Computed values

GFN1-xTB (tight binding) gives Ti4N3 (space group I4/mmm) a conventional cell volume (14 atoms) of 147.0 Å³.
DFT-r2SCAN gives titanium cobalt silicide (Ti4Co7Si3) (space group R-3) a conventional cell volume (hexagonal axes, 84 atoms) of 1000 Å³ and a volume per atom of 11.91 Å³.